formula, space group, system, method, remark, result
BaGdCuSe3, Cmcm, T = 300 K, r2SCAN+rVV10, -, cubic-to-harmonic force ratio in percent at classical thermal displacements 21; four-phonon share of heat-carrying phonon scattering in per cent 10; Wigner coherence term as a percentage of total κL 6
alpha-Al2O3, R-3c, Ru on Al's site, r2SCAN with HSE06 band edges, further charges may be stable, luminescence band width at 300 K for capture of a hole by the defect with charge -1 0.77 eV
Pt5Sb2, Cmcm, -, DFT-r2SCAN, -, interband imaginary permittivity ε″ at 3 eV 14; interband imaginary permittivity ε″ at 5 eV 8.3
K3Ce(PO4)2, P21/m, -, r2SCAN+U, has imaginary modes; without LO-TO splitting, highest Γ-point phonon frequency 1105 cm⁻¹
Tb2Cu(SO4)2(TeO3)2, P-1, -, r2SCAN+U, -, maximum atomic-sphere spin moment excluding 4f moments 0.72 μB
Mg2HfO4, C2/m, Mg-on-Hf antisite defect, r2SCAN with HSE06 band edges, further charges may be stable, ZPL of the conduction-band-to-defect transition (initial charge state -1) 3.42 eV; relaxation energy for electron capture in charge state -1 1.38 eV; mean phonon energy Eph for capture of an electron by the -1 charge state 59 meV; lower bound to the Huang-Rhys S factor for electron capture at a centre in charge state -1 23.2; classical energy barrier to non-radiative electron capture by the defect in charge state -1 0.76 eV; peak emission energy Eem for electron capture at charge -1 (if radiative) 2.05 eV
Zr3NiAu2Zn3, P-62m, -, DFT-r2SCAN, -, DOS at the Fermi level (SOC included) 0.77 per eV per atom
Ca3ZnO4, P4/mmm, -, DFT-r2SCAN, -, calculated smallest direct gap 3.30 eV
Hf2ZrO, Cc, -, r2SCAN+rVV10, 61% if the elements aren't told apart, percentage of total facet area from the dominant form in the equilibrium morphology 21 %
NaVS2, R3m, "(01-15) surface, ending in Na over VS2 and Na", DFT-r2SCAN, -, work function 3.90 eV
MgCu2SiS4, I-42m, "(100) face, 5.4 Å thick film", DFT-PBEsol, -, conduction band minimum below the vacuum level 4.24 eV
LaPtGa2Al, Imm2, "(100) face, 4.3 Å thick film", DFT-HSE06, -, calculated Eg 0.00 eV